First-principles data

HSE06 gives AgRhO3 [Pmma] a calculated band gap Eg of 0.00 eV. HSE06 predicts that Ba2Se4Zr [P21/m] has a calculated band gap Eg of 2.76 eV. HSE06 predicts that Y3Ru2Pt [P4/mmm] has a calculated band gap Eg of 0.00 eV. HSE06 predicts that Cd3AsI3 [Pm] has a calculated band gap Eg of 1.85 eV. HSE06 gives P3Pd2S [P21] a calculated band gap Eg of 0.00 eV. HSE06 gives GaNi2PtSc4 [R-3m] a calculated band gap Eg of 0.00 eV. HSE06 predicts that CoPO4 [I-4] has a calculated band gap Eg of 3.06 eV. HSE06 gives Zn2P2O7 (dizinc pyrophosphate) [P-1] a calculated band gap Eg of 6.03 eV. HSE06 gives Ce2Se5U [Pnma] a calculated band gap Eg of 1.33 eV. LDA+U predicts that Cu2LuO4Sc [P-3m1] has a calculated band gap Eg of 2.98 eV. r²SCAN+D3(BJ) predicts that Hf4SSe9V [P3m1] (at the lattice parameters of Hf4ZrSSe9) has a calculated band gap Eg of 0.00 eV. HSE06 gives the (001) face of SrSeO3 (strontium selenite) [P21/m] (slab thickness = 12.5 Å) a calculated band gap Eg of 5.17 eV. HSE06+D3 predicts that C2N4O4Te3 [C2/c] has a calculated band gap Eg of 1.32 eV. EV93 predicts that Pd5Pt6Si [Cmmm] has a calculated band gap Eg of 0.00 eV. HSE06 gives BiP2Sr4 [I-42d] a calculated band gap Eg of 0.00 eV. M08-SO gives Ca3S4SeSr3Te [C2] ((2,2) superlattice) a calculated band gap Eg of 4.65 eV. HSE06 predicts that HgMgS2 [R-3m] has a calculated band gap Eg of 2.61 eV. r2SCAN gives Al3Ca2Zn5 [P-4m2] a calculated band gap Eg of 0.00 eV. r2SCAN predicts that KLiSmTaO5 [P4/nmm] (remark: 4f levels left out) has a calculated band gap Eg of 3.81 eV. r2SCAN gives CuPt3Rh [I4mm] a calculated band gap Eg of 0.00 eV. TM gives GeHfRu2 [Fm-3m] (remark: doubtful: the gap is so narrow that the bands may be crossed or inverted) a calculated band gap Eg of 0.04 eV. HSE06 gives IrNbPb [F-43m] a calculated band gap Eg of 1.41 eV. HSE06 predicts that CoGaRuTa [F-43m] (-2% (111) biaxial strain) has a calculated band gap Eg of 0.00 eV. vdW-DF3-opt2 gives CuK7O4 [Imm2] a calculated band gap Eg of 0.00 eV.